Computed values

Y$_{3}$CuO$_{5}$ (space group P2$_{1}$/m) | r2SCAN | volume per atom 14.8 Å³/atom
InGa$_{2}$N$_{3}$ (space group Imm2), (100) plane strained biaxially by -1% | r2SCAN | volume per atom 12.5 Å³/atom
TaAs2 (space group C2/m) | r2SCAN | volume per atom 18.1 Å³/atom
Mo$_{2}$CuGa$_{5}$ (space group P-4m2) | r2SCAN | volume per atom 14.5 Å³/atom
NaMgTiTaO6 (space group P21) | PBEsol | volume per atom 10.6 Å³/atom
CsLiAg$_{2}$Br$_{4}$ (space group I222) | PBE0 | volume per atom 34.1 Å³/atom
Mn$_{5}$Pd$_{6}$Sb (space group P2/m) | r2SCAN | volume per atom 15.4 Å³/atom
Ba$_{3}$Ag$_{2}$S$_{4}$ (space group C2/m) | r2SCAN+rVV10 | volume per atom 26.2 Å³/atom
MnFe$_{3}$In$_{3}$GaO$_{12}$ (space group Cmcm) | r2SCAN+U | volume per atom 11.4 Å³/atom
Na5H4F (space group R-3m) | HSE06 | volume per atom 13.5 Å³/atom
KNaBiS$_{2}$ (space group P-1) | r2SCAN+rVV10 | volume per atom 29.0 Å³/atom
CuAgSbO$_{3}$ (space group Pc), at a pressure of 10 GPa | HSE06 | volume per atom 12.2 Å³/atom